Computed values

Compound & Space group & Method & Result \\
\hline
AlBa$_{2}$Te$_{4}$ & P2$_{1}$/m & r²SCAN+rVV10 & nearest-neighbour Al–Te distance 2.57 angstrom; nearest-neighbour Ba–Te distance 3.47 angstrom \\
Pd$_{3}$Mn & I4/mmm & DFT (r2SCAN) & nearest-neighbour Mn–Pd distance 2.76 angstrom; distance between nearest palladium atoms 2.76 angstrom \\
titanium tin carbide MAX phase & - & DFT (r2SCAN) & nearest-neighbour Ti–C distance 2.14 angstrom; nearest-neighbour Ti–Sn distance 2.96 angstrom \\
CuBa & R$\bar{3}$m & r²SCAN+rVV10 & distance between nearest copper atoms 2.55 angstrom; nearest-neighbour Ba–Cu distance 3.28 angstrom \\
Ga$_{3}$Pd$_{2}$Sc & P6/mmm & DFT (r2SCAN) & nearest-neighbour Pd–Ga distance 2.59 angstrom; nearest-neighbour Sc–Pd distance 3.00 angstrom \\
Np$_{2}$LaNa$_{3}$Te$_{6}$ & C2/m & r²SCAN+rVV10 & nearest-neighbour Np–Te distance 3.17 angstrom; nearest-neighbour Na–Te distance 3.21 angstrom; nearest-neighbour La–Te distance 3.22 angstrom \\
Mn$_{3}$K$_{6}$Br$_{14}$ & P3 & r²SCAN+U+rVV10 & nearest-neighbour Mn–Br distance 2.48 angstrom; nearest-neighbour K–Br distance 3.20 angstrom \\
lithium dihydrogen arsenate & Pna2$_{1}$ & DFT (r2SCAN) & nearest-neighbour H–O distance 1.02 angstrom; nearest-neighbour As–O distance 1.65 angstrom; nearest-neighbour Li–O distance 1.95 angstrom \\
SrAg8Al4 & I4/mmm & DFT (r2SCAN) & distance between nearest aluminum atoms 2.68 angstrom; nearest-neighbour Ag–Al distance 2.72 angstrom; nearest-neighbour Sr–Ag distance 3.25 angstrom \\
AgInSn & P1 & DFT (r2SCAN) & distance between nearest silver atoms 2.81 angstrom; nearest-neighbour Ag–In distance 2.82 angstrom; nearest-neighbour Ag–Sn distance 2.86 angstrom \\
NiCoLa$_{2}$C & P4/mmm & DFT (r2SCAN) & nearest-neighbour Co–C distance 1.80 angstrom; nearest-neighbour La–C distance 2.64 angstrom; nearest-neighbour La–Ni distance 3.19 angstrom \\
PdNi$_{4}$Nb & F$\bar{4}$3m & DFT (r2SCAN) & distance between nearest nickel atoms 2.34 angstrom; nearest-neighbour Nb–Ni distance 2.75 angstrom; nearest-neighbour Ni–Pd distance 2.75 angstrom \\
GaMnMo & I4mm & DFT (r2SCAN) & nearest-neighbour Mn–Ga distance 2.64 angstrom; nearest-neighbour Mo–Mn distance 2.64 angstrom \\
Ag$_{2}$Y$_{2}$Si$_{3}$ & Cmcm & DFT (r2SCAN) & distance between nearest silicon atoms 2.32 angstrom; nearest-neighbour Ag–Si distance 2.52 angstrom; nearest-neighbour Y–Si distance 3.00 angstrom \\
Cd$_{2}$ULaSb$_{2}$O$_{2}$ & P4mm & DFT (r2SCAN) & nearest-neighbour U–O distance 2.40 angstrom; nearest-neighbour La–O distance 2.45 angstrom; nearest-neighbour Cd–Sb distance 2.90 angstrom \\
Al$_{3}$IrLa$_{2}$ & P6$_{3}$/mmc & DFT (r2SCAN) & nearest-neighbour Ir–Al distance 2.67 angstrom; nearest-neighbour La–Al distance 3.13 angstrom \\